Calculated properties

formula	space group	case	functional	result
SnCaF₆	Fm-3m, cubic	electrons in the conduction band	HSE06 + SOC	Seebeck coefficient at 600 K (doping 1e+18 per cm³) -539 μV/K; Seebeck coefficient at 600 K (doping 1e+19 per cm³) -342 μV/K; Seebeck coefficient at 600 K (doping 1e+20 per cm³) -159 μV/K; Seebeck coefficient at 600 K (doping 1e+21 per cm³) -44 μV/K
hafnium titanate (HfTiO₄)	P2/c, monoclinic	Ti antisite on the Hf site (Ti_Hf)	HSE	transition level above valence band (0/-1) 3.29 eV; transition level below conduction band (0/-1) 1.54 eV